{"formula": "cubic Pd", "sg": "Fm3̄m, #225", "xc": "r²SCAN", "volume of the unit cell (4 atoms) [Å³]": 59.90}
{"formula": "CuZrTiS4", "sg": "Imma", "xc": "PBEsol", "volume of the unit cell [Å³]": 513.0, "number of atoms in the cell": 28}
{"formula": "orthorhombic FeNbS₄", "sg": "Cmmm, #65", "xc": "MACE-MPA-0 (machine-learned potential)", "volume of the unit cell (12 atoms) [Å³]": 212.7}
{"formula": "monoclinic AlV₂F₁₂", "sg": "P2₁, #4", "xc": "r2SCAN+U+rVV10", "volume of the unit cell (30 atoms) [Å³]": 347.1}